When Ta3Sb5O16 [P-1, triclinic] is calculated with PBEsol, the E_form is -2.06 eV/atom.

We ran HSE06 on a (1 1 0)-oriented MgMnF4 surface [C2/c, monoclinic] (9.2 Å thick film) and found that its E_vac − E_VBM is 7.20 eV.